{"compound": "rhombohedral Bi2Se3 (0001) with a cubic GaAs (111)B overlayer", "method": "r2SCAN+rVV10 with HSE06 band edges", "valence-band edge of GaAs above that of Bi2Se3 [eV]": 1.23, "conduction-band edge of GaAs above that of Bi2Se3 [eV]": 2.31}
{"compound": "orthorhombic BaTiO3 (100) with a tetragonal MgF2 (100) overlayer", "method": "r2SCAN+rVV10 with HSE06 band edges", "valence-band edge of MgF2 above that of BaTiO3 [eV]": -3.44, "conduction-band edge of MgF2 above that of BaTiO3 [eV]": 2.68}